Simulation summary

TiAlCa$_{2}$Si$_{2}$O$_{9}$F [No. 1], calculated at 600 K by r2SCAN → frequency below which heat is carried in 100 nm grains (50%) 135 cm-1, frequency below which heat is carried in 100 nm grains (90%) 418 cm-1
GeS/PtSSe van der Waals heterostructure by r²SCAN+rVV10 with HSE06 band edges → electron barrier from the lower sheet into the upper 0.712 eV
OsCsC$_{3}$O$_{3}$Cl$_{3}$ [No. 14] by r2SCAN → hole mass (along a) 19 m_e, hole mass (along b) 26 m_e, hole mass (along c) 38 m_e
SrCo$_{4}$O$_{8}$ (strontium cobalt oxide) [No. 12] by r²SCAN+U → electron density of states mass 8.9 m_e, effective density of conduction states at 300 K 6.7e+20 per cm³, distance to the next conduction band of its spin 0.38 eV, hole mass 4.0 m_e, hole density of states mass 5.8 m_e, effective density of valence states at 300 K 3.5e+20 per cm³
Pd2Pt4In2B [I4/mmm] by r2SCAN → width of hyperbolic range 0.00 eV, mean interband ε2 from 800 to 2500 nm 31
ZrVMo intermetallic [No. 74] by r2SCAN → magnetic moment 0.00 μB/atom
TlScSe$_{4}$ (thallium scandium selenide) [No. 125] by r²SCAN+rVV10 → nearest neighbours (Se–Se) 2.40 Å, nearest neighbours (Sc–Se) 2.84 Å, nearest neighbours (Tl–Se) 3.38 Å
AgInF5 [Immm] by r2SCAN → electron density of states mass 3.4 m_e, effective density of conduction states at 300 K 1.6e+20 per cm³, distance to the next conduction band of its spin 4.77 eV, hole mass 3.5 m_e, hole density of states mass 13 m_e, effective density of valence states at 300 K 1.1e+21 per cm³
ZnSnO$_{2}$ (zinc tin oxide) [No. 12], calculated at 300 K by r2SCAN → median speed (heat carriers along the best direction) 1.7 km/s, median lifetime (heat carriers along the best direction) 3.8 ps
Sr4Ga(CN2)N3 [P21/c] by r2SCAN → shear modulus 38.4 GPa, Young's modulus 96.2 GPa, Poisson ratio 0.25, density 4.52 g/cm³, hydrostatic bulk modulus 60.1 GPa, universal anisotropy index 0.81 [measured: Sr4Ga(CN2)N3 (monoclinic): density 4.532 g/cm³ (150 K, calculated from X-ray cell)]
Ge$_{3}$SeS$_{2}$ [No. 11], F atom occupying a Se lattice site ($\mathrm{F_{Se}}$), at the defect's most favorable μ limit by r²SCAN+rVV10 with HSE06 band edges → formation energy with Fermi level in mid gap 1.00 eV
CrCdO6I [P312] by HSE06 (remark: not the ground state) → formation energy -1.08 eV/atom
MoMn$_{2}$CaBa$_{4}$O$_{12}$ [No. 160] by r²SCAN+U → shear modulus 28.2 GPa, Young's modulus 77.3 GPa, Poisson ratio 0.37, density 5.70 g/cm³, hydrostatic bulk modulus 101 GPa, universal anisotropy index 5.5
cobalt digermanide [No. 136] by LDA → density of states within about 0.2 eV of the Fermi level 0.492 states/eV per atom
CoRu3Ga4 [P4/mmm] by r2SCAN → electrons per atom (filled shells, Co 3d) 8.0, band centre from the Fermi level (filled shells, Co 3d) -1.65 eV, electrons per atom (filled shells, Ru 4d) 7.5, band centre from the Fermi level (filled shells, Ru 4d) -2.10 eV, electrons per atom (filled shells, Ga 4s) 1.0, band centre from the Fermi level (filled shells, Ga 4s) -7.54 eV
Li2CaTiO4 [I-42m] by r2SCAN → field gradient Vzz (O) 1.03 ×10²¹ V/m², field gradient's asymmetry (O) 0.26, quadrupole coupling size (O) 0.636 MHz, highest NQR line (O) 0.188 MHz
Y$_{4}$Ru$_{3}$Pd intermetallic [No. 123] by r2SCAN → field gradient Vzz (Y) 0.79 ×10²¹ V/m², field gradient's asymmetry (Y) 0.89, field gradient Vzz (Pd) 1.17 ×10²¹ V/m², field gradient's asymmetry (Pd) 0.00, quadrupole coupling size (Pd) 18.7 MHz, highest NQR line (Pd) 5.62 MHz
Fe3O2F4 [C2] by r²SCAN+U → electrons per atom (filled shells, Fe 3d) 5.8, band centre from the valence band top (filled shells, Fe 3d) -5.82 eV, electrons per atom (filled shells, O 2p) 5.2, band centre from the valence band top (filled shells, O 2p) -3.62 eV, electrons per atom (filled shells, F 2p) 5.7, band centre from the valence band top (filled shells, F 2p) -5.79 eV
BiCu$_{2}$O$_{6}$As [No. 62], calculated at 300 K by r2SCAN → cubic forces at classical thermal displacements percent of harmonic 17, four phonon percent of heat carrying phonons scattering 16, tunnelling percent of conductivity 14
YSb$_{2}$ (yttrium antimonide) [No. 62] by r²SCAN+rVV10 → colour CIELAB (L*) 78, colour CIELAB (a*) -2, colour CIELAB (b*) -6, colour CIELAB (C*) 6
TiTaN (titanium tantalum nitride) [No. 156], Zr atom occupying a Ti lattice site ($\mathrm{Zr_{Ti}}$), doped with 16.7% zirconium by HISS → density of states within about 0.4 eV of the Fermi level 0.232 states/eV per atom
Ga$_{3}$Tl$_{3}$S$_{3}$Te$_{2}$Se [No. 157] by rVV10 → bulk modulus 27 GPa
RbV$_{5}$S$_{8}$ (rubidium vanadium sulfide) [No. 8], calculated at 600 K by r2SCAN → lattice thermal conductivity (a) 1.5 W/(m K), lattice thermal conductivity (b) 3.3 W/(m K), lattice thermal conductivity (c) 1.4 W/(m K)
BaLiB$_{3}$S$_{6}$ [No. 9] by r2SCAN → vibrational free energy (50 K) 64 meV/atom, vibrational free energy (100 K) 61 meV/atom, vibrational free energy (200 K) 46 meV/atom, vibrational free energy (298 K) 24 meV/atom, vibrational free energy (600 K) -82 meV/atom, vibrational free energy (1000 K) -276 meV/atom
BiNpO$_{6}$H$_{2}$ [No. 2] by r2SCAN → distance to the next conduction band 0.43 eV, hole mass 1.7 m_e, hole density of states mass 2.1 m_e, effective density of valence states at 300 K 7.6e+19 per cm³, distance to the next valence band 0.72 eV
UAu2Tl2Te4 [C2/m] by r²SCAN+rVV10 → electron effective mass 2.90 m_e
Ba$_{2}$HfTiO$_{6}$ (barium hafnium titanium oxide) [No. 99], calculated at 300 K by r2SCAN → lattice thermal conductivity (a) 6.8 W/(m K), lattice thermal conductivity (b) 6.8 W/(m K), lattice thermal conductivity (c) 6.4 W/(m K)
Na$_{2}$TlAg$_{3}$Br$_{6}$ (sodium thallium silver bromide) [No. 12] by r²SCAN+rVV10 → electrons per atom (filled shells, Tl 6s) 1.9, band centre from the valence band top (filled shells, Tl 6s) -4.25 eV, electrons per atom (filled shells, Tl 6p) 1.0, electrons per atom (filled shells, Ag 4d) 9.9, band centre from the valence band top (filled shells, Ag 4d) -2.66 eV, electrons per atom (filled shells, Br 4p) 5.6
TeSeO4 [Ima2] by HSE06, of the electrons alone, at long wavelengths → birefringence 0.402, refractive index 1.987
TaRhAl5 [P4/mmm] by PBEsol → density of states within about 0.2 eV of the Fermi level 0.462 states/eV per atom, shear modulus (Hill average) 67.51 GPa, Young's modulus (Hill average) 173.8 GPa, elastic constant C11 227.6 GPa, elastic constant C12 71.22 GPa, elastic constant C13 96.86 GPa
LaMgPd intermetallic [No. 189] by r2SCAN → highest mode slope 5.8 cm-1/GPa, highest mode Gruneisen parameter 1.37, least Gruneisen parameter of modes from 50 cm-1 1.1, bulk modulus 62 GPa
Ga$_{2}$BiAs (gallium bismuth arsenide) [No. 122] by r²SCAN+rVV10 → wavelength (dip in reflectance) 480 nm, reflectance (dip in reflectance) 40 %